DFT results

- W2Ta2Si7Ge (I4mm, no. 107): AM05 unit-cell volume 334.5 Å³, number of formula units Z 2
- C4H8N2O4 (C2/m, no. 12): rVV10 unit-cell volume (Z = 2) 334.2 Å³
- melilite-type Be2Pr2GeO7: TM (remark: not the ground state) unit-cell volume (Z = 2) 282.8 Å³, volume per atom 11.78 Å³
- YCo2ScO6 (P31m): DFT (r2SCAN) unit-cell volume 339.6 Å³, number of atoms in the cell 30
- Ba2AuZn3Al4 (P-4m2, no. 115): DFT (r2SCAN) unit-cell volume 226.2 Å³, number of atoms in the cell 10
- RhIn2 (Fm-3m, no. 225): DFT (PBEsol) unit-cell volume (Z = 4) 248.5 Å³
- SrNbPO2 (P4/mmm, no. 123): DFT (r2SCAN) unit-cell volume 83.10 Å³, number of formula units Z 1
- HfTiN2 (P4/mmm, no. 123): DFT (r2SCAN) unit-cell volume 42.55 Å³, number of formula units Z 1
- Li2NaTa3O9 (P-3m1, no. 164): MACE-MPA-0 (machine-learned potential) unit-cell volume 189.1 Å³, number of formula units Z 1
- Cd4HgSeTe4 (I4mm, no. 107): hybrid DFT (HSE06) unit-cell volume 545.4 Å³, number of formula units Z 2
- Ta2O5 (Pmm2): MACE-MPA-0+D3(BJ) (machine-learned potential) (remark: doubtful) unit-cell volume 176.5 Å³, number of formula units Z 2, volume per atom 12.61 Å³
- GaAlAsSb (P3m1, no. 156): DFT (r2SCAN) unit-cell volume 104.4 Å³, number of formula units Z 1